Q: What does Boltzmann equation in r2SCAN, with N's mass set to 42 give for Th<sub>2</sub>N<sub>2</sub>Se (P-3m1, No. 164) (temperature: 300, mass of: N, mass: 42.0)?
A: The share of κ<sub>lat</sub> due to interband phonon tunnelling at 300 K (r2SCAN, Boltzmann equation, mass substitution on one element) is 0.74 %, the four-phonon scattering fraction for heat-carrying modes at 300 K from the Boltzmann transport equation with r2SCAN and an altered atomic mass for one element is 3.3 %, the phonon mean free path at 50% cumulative lattice thermal conductivity at 300 K (BTE, r2SCAN, one element's mass changed) is 47.0 nm, the lattice thermal conductivity along the a axis at 300 K from the Boltzmann transport equation in r2SCAN with the atomic mass of one element changed is 11.48 W/(m K), the κ<sub>L</sub> along b at 300 K (r2SCAN, phonon BTE, modified mass for one element) is 11.48 W/(m K) and the lattice thermal conductivity along the c axis at 300 K (BTE, r2SCAN, one element's mass modified) is 5.40 W/(m K).